Calculated properties

crystal; space group; case; method; mean lattice thermal conductivity in r2SCAN+U at 300 K [W/(m K)]; lattice thermal conductivity in its worst direction at 300 K by the Boltzmann equation in r2SCAN+U [W/(m K)]; ratio of the best direction's lattice thermal conductivity to the worst's at 300 K by the Boltzmann equation in r2SCAN+U; mean width of the phonons, as a share of their frequency, at 300 K by the Boltzmann equation in r2SCAN+U [%]; share of the lattice thermal conductivity that is tunnelling between modes at 300 K by the Boltzmann equation in r2SCAN+U [%]
MoO3; R3c; temperature: 300; Boltzmann equation in r²SCAN+U; 5.64; 5.64; 1.00; 2.12; 5.08